DFT results

- orthorhombic Rb₂H₄SeSI₂ [Pmm2, no. 25]: PBEsol cell volume V (Z = 1) 313.5 Å³
- trigonal Pb₂TeI₂ [P3̄m1, no. 164]: r²SCAN+rVV10 cell volume V (5 atoms) 196.1 Å³, volume per atom 39.23 Å³
- orthorhombic PtCoCuNi₅ [I2₁2₁2₁, no. 24]: PBE cell volume V 374.3 Å³, number of formula units Z 4, volume per atom 11.70 Å³
- WTi5Al2 [P-4m2]: PBEsol cell volume V 127.2 Å³, number of atoms in the cell 8, volume per atom 15.89 Å³